Q: What does optB88-vdW give for cubic ZnO (F4̄3m)?
A: The unit-cell volume (8 atoms) is 97.41 Å³ and the volume per atom is 12.18 Å³.

Task: estimate the LDA result for rock salt HgTe (Fm3̄m).
Answer: cell volume V (Z = 4) 211.5 Å³